Calculated properties

| crystal | symmetry | method | mean Bader charge on scandium atoms [e] | mean Bader charge on niobium atoms [e] | mean Bader charge on gallium atoms [e] |
|---|---|---|---|---|---|
| ScNb<sub>2</sub>Ga<sub>4</sub> | #139 | r²SCAN | 1.53 | 0.61 | -0.69 |